Simulation summary

formula  symmetry  functional  λ
tetragonal ordered AcHgIn0.5Ga2.5  P-4m2  linear response in PBEsol  0.24
hexagonal Nb2AuC  P6_3/mmc  linear response in PBEsol  0.40
orthorhombic Th2Tc3Ga  Cmcm  linear response in r²SCAN  0.89
hexagonal CaRh3B2  P6/mmm  linear response in PBEsol  0.13
cubic CaMgRhH6  F-43m  linear response in r²SCAN  1.35
orthorhombic TiMo  Imma  linear response in PBEsol  0.72
hexagonal lanthanum disilicide  P6/mmm  linear response in PBEsol  0.94
tetragonal La2IrIn8  P4/mmm  linear response in PBEsol  0.34
tetragonal SrPdH2  P4/mmm  linear response in PBEsol  0.34
tetragonal Th2Au  I4/mcm  linear response in PBEsol  0.81
hexagonal ordered BaAlGe0.5Si0.5  P-6m2  linear response in PBEsol  1.27
NaCl-type tin monophosphide  -  linear response in PBEsol  0.46
hexagonal ScMoC2  P6_3/mmc  linear response in r²SCAN  2.71
cubic Ti3MoC4  Pm-3m  linear response in PBEsol  0.74
MoP  P-6m2  linear response in PBEsol  0.27
Ca2CuH6  I4/mmm  linear response in r²SCAN  0.66
LiMg3  Fm-3m  linear response in PBEsol  0.25
trigonal Pd2AgH2  P-3m1  linear response in r²SCAN  0.48
La2BiTe  R-3m  linear response in PBEsol  0.24
NiAs-type TiSb  P63/mmc  linear response in PBEsol  0.33
tetragonal Th2Sc  I4/mmm  linear response in PBEsol  0.57
L10 PtZn  -  linear response in PBEsol  0.15
cubic CuIn2  Fm-3m  linear response in r²SCAN  0.32
Pt2HfAl  P63/mmc  linear response in PBEsol  0.35
monoclinic copper monosulfide  Cm  linear response in PBEsol  0.28
hexagonal DyPt2Be3  P6/mmm  linear response in r²SCAN  0.59
cubic Ca2Rh  Fm-3m  linear response in PBEsol  0.25
Li4Ca3Si4  Immm  linear response in PBEsol  0.80
trigonal LiSrCu2P2  P-3m1  linear response in PBEsol  0.25
MoCoP2  P63/mmc  linear response in PBEsol  0.50
PtCuBe2  I4/mmm  linear response in r²SCAN  0.56
rhombohedral ScHfBeAl3  R-3m  linear response in PBEsol  0.36